Calculated properties

Formula, Method, O 1s shift [eV], Si 2p shift of the left atom [eV], Si 2p shift of the right atom [eV]
H2P–Si–S–Si–OH surface dimer, r²SCAN ΔSCF with a full core hole, -0.52, 0.88, 1.14